When a-Al0.7Si0.3O1.1N0.367 is calculated with r2SCAN+rVV10 (remark: a learned potential made the glass), the vibrational contribution to the entropy at 300 K is 1.49 k_B per atom and the zero-point energy is 97.0 meV atom⁻¹.